{"formula": "olivine-type magnesium thioaluminate", "case": "electron transport", "xc": "HSE06+SOC", "S at carrier concentration 1e+18 cm⁻³ and T = 300 K [μV/K]": -513, "S at carrier concentration 1e+19 cm⁻³ and T = 300 K [μV/K]": -317, "S at carrier concentration 1e+20 cm⁻³ and T = 300 K [μV/K]": -137}
{"formula": "orthorhombic NbHfAs", "sg": "No. 62", "xc": "DFT-r2SCAN", "electron occupation of the 5d subshell per hafnium atom": 3.1, "DOS-weighted average of E − EF over occupied Hf 5d states [eV]": -2.78, "electron occupation of the 4d subshell per niobium atom": 4.4, "DOS-weighted average of E − EF over occupied Nb 4d states [eV]": -2.62, "electron occupation of the 4s subshell per arsenic atom": 1.4, "DOS-weighted average of E − EF over occupied As 4s states [eV]": -12.67}